DFT results

Calculations on Ge3P4 in P6_3/m, hexagonal with LDA yield a unit cell volume (14 atoms) of 314.0 Å³.

With PBEsol, we obtain for Pb4GeSn3 in P-43m, cubic a unit cell volume of 291.4 Å³, a number of formula units Z of 1 and a volume per atom of 36.43 Å³.

Calculations on BaCaPBr in R-3m with PET-OMat-S (machine-learned potential) (remark: doubtful: it relaxed to a cell whose proportions differ from the given one's by over 8%) yield a unit cell volume (hexagonal axes, Z = 6) of 876.4 Å³ and a volume per atom of 36.52 Å³.

With r²SCAN, we obtain for KCuO in I4/mmm, tetragonal a unit cell volume of 469.0 Å³, a number of formula units Z of 8 and a volume per atom of 19.54 Å³.

With r2SCAN+rVV10, we obtain for MgAl2GeSb4 in I-4, tetragonal a unit cell volume of 481.3 Å³, a number of atoms in the cell of 16 and a volume per atom of 30.08 Å³.

Calculations on SrVO3 in P2_1/m, monoclinic with PBEsol yield a unit cell volume (Z = 2) of 148.9 Å³.

Calculations on PbSi2Ge3 in I-4m2, tetragonal with PBEsol yield a unit cell volume of 290.9 Å³, a number of atoms in the cell of 12 and a volume per atom of 24.24 Å³.

With HSE06+D3, we obtain for Mg3SbP in P6_3cm, hexagonal a unit cell volume of 723.6 Å³, a number of formula units Z of 6 and a volume per atom of 24.12 Å³.